Simulation summary

[r2SCAN] CaCu2F9 (space group P321) (remark: without LO-TO splitting): highest Γ-point phonon frequency = 600 cm^-1
[HSE06] Sc2AlSi2 (space group Immm) (remark: without LO-TO splitting): highest Γ-point phonon frequency = 431 cm^-1